{"formula": "LaYSc3", "sg": "C2/m", "xc": "r2SCAN", "worst-axis resistivity scaling figure of merit ρ_0 × λ [×10⁻¹⁶ Ω m²]": 34.6, "transport spin polarization P_t [%]": 9}
{"formula": "Sr2Zn3GaGe4", "sg": "P-4m2", "xc": "r2SCAN", "worst-axis resistivity scaling figure of merit ρ_0 × λ [×10⁻¹⁶ Ω m²]": 332}
{"formula": "Sr3Ag2Ge3", "sg": "Cmcm", "xc": "r2SCAN", "worst-axis resistivity scaling figure of merit ρ_0 × λ [×10⁻¹⁶ Ω m²]": 72.3}
{"formula": "YO", "sg": "R-3m", "xc": "r2SCAN", "worst-axis resistivity scaling figure of merit ρ_0 × λ [×10⁻¹⁶ Ω m²]": 305}
{"formula": "LaPd5Sn2", "sg": "Immm", "xc": "r2SCAN", "worst-axis resistivity scaling figure of merit ρ_0 × λ [×10⁻¹⁶ Ω m²]": 22.9}
{"formula": "V12Al3Sb", "sg": "Pmmm", "xc": "r2SCAN", "worst-axis resistivity scaling figure of merit ρ_0 × λ [×10⁻¹⁶ Ω m²]": 20.9, "transport spin polarization P_t [%]": -2}
{"formula": "PdVSe4", "sg": "Cm", "xc": "r2SCAN+rVV10", "worst-axis resistivity scaling figure of merit ρ_0 × λ [×10⁻¹⁶ Ω m²]": 186, "transport spin polarization P_t [%]": 45}
{"formula": "La3Ni2Rh6Pt", "sg": "R-3m", "xc": "r2SCAN", "worst-axis resistivity scaling figure of merit ρ_0 × λ [×10⁻¹⁶ Ω m²]": 20.7}
{"formula": "AgTe2Se", "sg": "R3m", "xc": "r2SCAN+rVV10", "worst-axis resistivity scaling figure of merit ρ_0 × λ [×10⁻¹⁶ Ω m²]": 11.6}
{"formula": "Ti4Ta2Si3C3", "sg": "C2/c", "xc": "r2SCAN", "worst-axis resistivity scaling figure of merit ρ_0 × λ [×10⁻¹⁶ Ω m²]": 17.5}
{"formula": "Nb2Zn3Al", "sg": "R-3m", "xc": "r2SCAN", "worst-axis resistivity scaling figure of merit ρ_0 × λ [×10⁻¹⁶ Ω m²]": 16.9}
{"formula": "α-YbAlB4", "xc": "r2SCAN", "worst-axis resistivity scaling figure of merit ρ_0 × λ [×10⁻¹⁶ Ω m²]": 36.4}
{"formula": "Hf2Pt3Cu", "sg": "P4mm", "xc": "r2SCAN", "worst-axis resistivity scaling figure of merit ρ_0 × λ [×10⁻¹⁶ Ω m²]": 25.0}
{"formula": "BaRhBiAs", "sg": "P4/nmm", "xc": "r2SCAN+rVV10", "worst-axis resistivity scaling figure of merit ρ_0 × λ [×10⁻¹⁶ Ω m²]": 115, "transport spin polarization P_t [%]": 0.0}
{"formula": "MnPd4Au4", "sg": "I4/mmm", "xc": "r2SCAN", "worst-axis resistivity scaling figure of merit ρ_0 × λ [×10⁻¹⁶ Ω m²]": 12.3, "transport spin polarization P_t [%]": 15}
{"formula": "CaFe6Ge6", "sg": "P6/mmm", "xc": "r2SCAN", "worst-axis resistivity scaling figure of merit ρ_0 × λ [×10⁻¹⁶ Ω m²]": 46.4}
{"formula": "La2NiPtSi4", "sg": "Amm2", "xc": "r2SCAN", "worst-axis resistivity scaling figure of merit ρ_0 × λ [×10⁻¹⁶ Ω m²]": 20.8}
{"formula": "ErMn2Ge2", "sg": "I4/mmm", "xc": "r2SCAN", "worst-axis resistivity scaling figure of merit ρ_0 × λ [×10⁻¹⁶ Ω m²]": 36.6}
{"formula": "ScNiAl4", "sg": "Pmma", "xc": "r2SCAN", "worst-axis resistivity scaling figure of merit ρ_0 × λ [×10⁻¹⁶ Ω m²]": 22.5}
{"formula": "La2Re3B7", "sg": "Pcca", "xc": "r2SCAN", "worst-axis resistivity scaling figure of merit ρ_0 × λ [×10⁻¹⁶ Ω m²]": 65.8}
{"formula": "Sc6As2PSe3", "sg": "C2/m", "xc": "r2SCAN", "worst-axis resistivity scaling figure of merit ρ_0 × λ [×10⁻¹⁶ Ω m²]": 26.7}
{"formula": "YbRh6As4", "sg": "P-6m2", "xc": "r2SCAN", "worst-axis resistivity scaling figure of merit ρ_0 × λ [×10⁻¹⁶ Ω m²]": 19.9, "transport spin polarization P_t [%]": 7}
{"formula": "RhPt2", "sg": "P-3m1", "xc": "r2SCAN", "worst-axis resistivity scaling figure of merit ρ_0 × λ [×10⁻¹⁶ Ω m²]": 10.4}
{"formula": "BaIrZn3", "sg": "P4/nmm", "xc": "r2SCAN", "worst-axis resistivity scaling figure of merit ρ_0 × λ [×10⁻¹⁶ Ω m²]": 17.3}
{"formula": "ZnIn2Bi", "sg": "P4/mmm", "xc": "r2SCAN+rVV10", "worst-axis resistivity scaling figure of merit ρ_0 × λ [×10⁻¹⁶ Ω m²]": 13.7}
{"formula": "WPt3", "sg": "Pmmn", "xc": "r2SCAN", "worst-axis resistivity scaling figure of merit ρ_0 × λ [×10⁻¹⁶ Ω m²]": 41.7}
{"formula": "Ba3Zn3Ge2", "sg": "Cmcm", "xc": "r2SCAN", "worst-axis resistivity scaling figure of merit ρ_0 × λ [×10⁻¹⁶ Ω m²]": 79.4}
{"formula": "Ta5Si3B", "sg": "P63/mcm", "xc": "r2SCAN", "worst-axis resistivity scaling figure of merit ρ_0 × λ [×10⁻¹⁶ Ω m²]": 18.7}
{"formula": "FeNi4Ir", "sg": "Cmmm", "xc": "r2SCAN", "worst-axis resistivity scaling figure of merit ρ_0 × λ [×10⁻¹⁶ Ω m²]": 13.3, "transport spin polarization P_t [%]": 47}
{"formula": "Ba3Pd4In7", "sg": "C2/m", "xc": "r2SCAN", "worst-axis resistivity scaling figure of merit ρ_0 × λ [×10⁻¹⁶ Ω m²]": 43.5}
{"formula": "Nb2Ge", "sg": "Pnma", "xc": "r2SCAN", "worst-axis resistivity scaling figure of merit ρ_0 × λ [×10⁻¹⁶ Ω m²]": 27.9}
{"formula": "Zr2MnSi2", "sg": "C2/m", "xc": "r2SCAN", "worst-axis resistivity scaling figure of merit ρ_0 × λ [×10⁻¹⁶ Ω m²]": 60.5}